First-principles data

Q: What does DFT (r2SCAN) give for tetragonal InMn₂Rh₃ in #123?
A: The volume of the unit cell (6 atoms) is 89.10 Å³.

Task: estimate the DFT (r2SCAN) result for orthorhombic S₃SeTeZn₅ in #44.
Answer: volume of the unit cell 436.5 Å³ and number of formula units Z 2

Task: estimate the DFT-PBEsol result for cubic In₂MgSr in #225.
Answer: volume of the unit cell 425.9 Å³ and number of formula units Z 4

Task: estimate the optB88-vdW result for orthorhombic CaSSe₂Sn₂ in #38.
Answer: volume of the unit cell 633.3 Å³ and number of atoms in the cell 24

Task: estimate the DFT (r2SCAN) result for orthorhombic Au₃PdS₄ in #65.
Answer: volume of the unit cell (Z = 2) 339.8 Å³

Task: estimate the PET-MAD-S 1.6 (machine-learned potential) result for rock-salt BaSe in Fm-3m.
Answer: volume of the unit cell (8 atoms) 292.3 Å³ and volume per atom 36.54 Å³

Q: What does PET-OMat-S (machine-learned potential) give for ZnMoO4 in P2/c?
A: The volume of the unit cell (12 atoms) is 136.0 Å³ and the volume per atom is 11.33 Å³.

Q: What does DFT-PBEsol give for rhombohedral Ba₂H₃In₃Sn₃Sr in #146?
A: The volume of the unit cell (hexagonal axes) is 895.9 Å³ and the number of formula units Z is 3.

Q: What does DFT (r2SCAN) give for rhombohedral N₂YZr in #166?
A: The volume of the unit cell (hexagonal axes, 12 atoms) is 157.8 Å³.

Q: What does DFT (r2SCAN) give for Pt5Ag4 in I4/mmm?
A: The volume of the unit cell is 287.4 Å³, the number of atoms in the cell is 18 and the volume per atom is 15.97 Å³.

Q: What does DFT (r2SCAN) give for CaLa2Bi2 in P4/mbm?
A: The volume of the unit cell (Z = 2) is 342.9 Å³.

Q: What does DFT (r2SCAN) give for TiCoP in P21/m?
A: The volume of the unit cell (Z = 6) is 216.2 Å³.

Task: estimate the PET-OMat-S (machine-learned potential) result for tetragonal MgS₅Sr₄ in #139.
Answer: volume of the unit cell (Z = 2) 523.5 Å³

Task: estimate the DFT-PBE result for rhombohedral RhRu in #166.
Answer: volume of the unit cell (hexagonal axes, Z = 3) 83.67 Å³

Task: estimate the DFT-PBEsol result for monoclinic As₃Ga₂In₄Sb₃ in #5.
Answer: volume of the unit cell (Z = 2) 699.0 Å³ and volume per atom 29.12 Å³

Task: estimate the DFT (r2SCAN) result for rhombohedral Be₂₄PdTe₃₁Zn₈ in #160.
Answer: volume of the unit cell (hexagonal axes) 4560 Å³ and number of formula units Z 3